DFT results

| Formula | Symmetry | Functional | Remark | Result |
|---|---|---|---|---|
| trigonal Fe2Ga2S5 | P-3m1, No. 164 | rVV10 | not the ground state; doubtful | density of states within about 0.2 eV of the Fermi energy 0.840 states/eV per atom |
| SrPtZn2 | Pnma | r²SCAN | - | nearest-neighbour Pt–Zn distance 2.60 Å; nearest-neighbour Sr–Pt distance 2.97 Å |
| tetragonal Ti2CoPdCu2Al2 | P-4m2, No. 115 | r²SCAN | - | PDOS(E_F) of titanium 3d orbitals per eV per atom of Ti 0.92; PDOS(E_F) of cobalt 3d orbitals per eV per atom of Co 0.35; PDOS(E_F) of palladium 4d orbitals per eV per atom of Pd 0.13; PDOS(E_F) of copper 3d orbitals per eV per atom of Cu 0.18; PDOS(E_F) of aluminum 3p orbitals per eV per atom of Al 0.24 |
| CaLaIrGa | Amm2 | r²SCAN | - | atomic volume 24.9 Å³/atom |